crystal & space group & case & method & remark & result \\
\hline
Sr3AuIn & C2/m & - & r2SCAN meta-GGA & - & elastic constant (C46) -0.5 GPa \\
BaBr2 & P-3m1 & - & r2SCAN+rVV10 & - & net moment 0.00 μB per atom \\
Y2MgIn2 & P4/mbm & - & r2SCAN meta-GGA & - & field gradient Vzz (Y) -4.94 ×10²¹ V/m²; field gradient's asymmetry (Y) 0.60; field gradient Vzz (Mg) 0.69 ×10²¹ V/m²; field gradient's asymmetry (Mg) 0.00; quadrupole coupling size (Mg) 3.30 MHz; highest NQR line (Mg) 0.989 MHz \\
Ca7Sb3N2 & I4/mmm & - & r2SCAN+rVV10 & - & mean Bader charge (Ca) 1.39 e; mean Bader charge (Sb) -1.95 e; mean Bader charge (N) -1.95 e \\
Tl(0001) on KBr(001) (rock salt structure) & - & - & r2SCAN+rVV10 with HSE06 band edges & - & electron barrier 2.13 eV \\
tetragonal Pb2ZrTiO6(110) [perovskite (100)]/cubic CdS(100) interface & - & - & r2SCAN+rVV10 with HSE06 band edges & - & valence offset (film less substrate) 0.10 eV \\
Ga2Sc6C & Fm-3m & - & r2SCAN meta-GGA & - & log moment slope with log volume 2.43; hydrostatic bulk modulus 79.7 GPa \\
Ni2MgSi2 & I4/mmm & - & r2SCAN meta-GGA & - & unscreened plasma energy of free electrons 5.43 eV; lowest plasmon 18.02 eV; plasmonic quality −ε1/ε2 at 633 nm 0.79; sunlight absorbed by an opaque piece 35 %; daylight through a 10 nm film 35 %; width of hyperbolic range 0.00 eV \\
MnGdKS3 & Cmcm & - & r2SCAN+rVV10 shifted to the HSE06 gap & - & refractive index at long wavelengths 2.20; electronic permittivity 4.82; refractive index at 589 nm 2.31; birefringence at long wavelengths 0.190; birefringence at 589 nm 0.251; Abbe number 13 \\
In2Pd9La & P4/mmm & neutral V_Pd (site 2 of 4), 24-atom cell, μ_i = μ_i(pure element) & MACE-MPA-0 (machine-learned potential) & - & defect formation energy 1.06 eV \\
RbSbS2 & P-1 & H_i & r2SCAN+rVV10 with HSE06 band edges & - & transition level above valence band (+1/-1) 1.60 eV; transition level below conduction band (+1/-1) 1.09 eV \\
Cr2Ti2C3N & R-3m & - & HISS & - & theoretical band gap 0.00 eV \\
RbK2Mg2F7 & I4/mmm & - & r2SCAN meta-GGA & - & nearest neighbours (Mg–F) 1.98 Å; nearest neighbours (K–F) 2.62 Å; nearest neighbours (Rb–F) 2.83 Å \\
Bi2Ag3K2Rb & R-3m & - & r2SCAN shifted to the HSE06 gap+SOC & - & refractive index at long wavelengths 3.14; electronic permittivity 9.85; refractive index at 589 nm 4.50; birefringence at long wavelengths 0.146; birefringence at 589 nm 0.682; onset of direct absorption at 1 per μm 1.22 eV \\
Mo3Zn2O8 & P63mc & - & r2SCAN+rVV10 & - & energy of formation -2.04 eV per atom \\
Rb2CuV2O4(PO4)2 & P21/c & - & r2SCAN+U & - & mean Bader basin volume (Rb) 26.1 Å³; mean Bader basin volume (Cu) 11.1 Å³; mean Bader basin volume (V) 7.3 Å³; mean Bader basin volume (P) 2.7 Å³; mean Bader basin volume (O) 15.6 Å³ \\
AuSb2 contact to Si(110) & - & - & r2SCAN meta-GGA & - & interface energy 0.83 J/m² \\
melt-quenched amorphous 48.6HfO2–35.8TiO2–15.6Ta2O5 (mol%) & - & - & r2SCAN+rVV10 & a learned potential made the glass & Cahill-Pohl minimum thermal conductivity at 300 K 0.94 W/(m K); Cahill-Pohl minimum thermal conductivity at high temperature 1.0 W/(m K); longitudinal speed of sound 4.93 km/s; transverse speed of sound 2.54 km/s \\
BeAg2SiS4 & P1 & - & DFT (PBEsol) & - & hole mass (harmonic mean over directions) 1.364 m_e; energy relative to the I-4 order 35.31 meV/atom \\
Mn15O16 & Cmmm & - & r2SCAN+U & - & largest atomic moment 4.24 μB; magnetisation 0.10 T; lead of parallel spins over the best other order -56 meV per magnetic atom \\
Pm-3m TmIn3(100) on Fm-3m MgO(100) & - & - & r2SCAN+rVV10 & - & shortest distance across 2.36 Å; interface dipole 1.92 eV \\
ScBaF5 & Immm & - & r2SCAN meta-GGA & - & energy above hull 84 meV/atom; cohesive energy 5.69 eV/atom; density 3.39 g/cm³ \\
La5Ba2As3S4 & R3m & - & r2SCAN meta-GGA & - & shear modulus 38 GPa; Young's modulus 95 GPa \\
Al6RhBa & P4/mmm & - & r2SCAN meta-GGA & - & wavelength (dip in reflectance) 530 nm; reflectance (dip in reflectance) 47 % \\
K2Ni3F8 & C2/m & - & r2SCAN meta-GGA & - & density 3.52 g/cm³; energy above competing phases 62 meV/atom; cohesive energy 4.24 eV/atom \\
Al2ZnO4 spinel & - & F_O, at the chemical potential limit most favorable to the defect & r2SCAN with HSE06 band edges & further charges may be stable & formation energy with Fermi level at valence band top (charge +1) -2.73 eV; formation energy with Fermi level at valence band top (charge -1) 9.98 eV \\
sulvanite-type TaCu3Te4 & - & holes in the valence band & r2SCAN+SOC & The undoped crystal's own electrons and holes change the coefficient by 10 μV/K or more up to 10¹⁸ per cm³ at 900 K, and the second set's often at heavier doping and lower temperature too. Those values hang on the gap, and on giving electrons and holes the same relaxation time. r2SCAN usually makes a gap too narrow. HSE06 gives these bands a gap of 1.58 eV & Seebeck coefficient at 900 K (doping 1e+18 per cm³) 626 μV/K; Seebeck coefficient at 900 K (doping 1e+19 per cm³) 448 μV/K; Seebeck coefficient at 900 K (doping 1e+20 per cm³) 262 μV/K; Seebeck coefficient at 900 K (doping 1e+21 per cm³) 129 μV/K \\
ordered Sn0.1Si0.4Ge0.5 & Imm2 & - & DFT-LDA & doubtful: it includes the strain energy of another functional's geometry & energy of formation 0.04 eV per atom \\
UHo2Tl2Se6 & C2/m & - & r2SCAN+rVV10 & 4f levels left out & energy above hull 19 meV/atom; density 7.14 g/cm³; net moment without 4f moments 0.00 μB per formula unit; formation energy with spin-orbit coupling -1.531 eV/atom \\
BiCsGeO4 & P21/m & - & r2SCAN shifted to the HSE06 gap+SOC & - & refractive index at 589 nm (along c) 1.87; refractive index at 589 nm (along b) 1.89; refractive index at 589 nm (perpendicular to the bc plane) 1.94 \\
BaPo & Fm-3m & - & a fit to the RPA's screening (on r2SCAN's bands) & - & inverse range of the screening 1.10 Å⁻¹ \\
ZnCuZr2 & P4/mmm & - & r2SCAN meta-GGA & - & shear modulus 27.5 GPa; Young's modulus 76.7 GPa; Poisson ratio 0.39; density 7.27 g/cm³; hydrostatic bulk modulus 118 GPa; universal anisotropy index 2.0 \\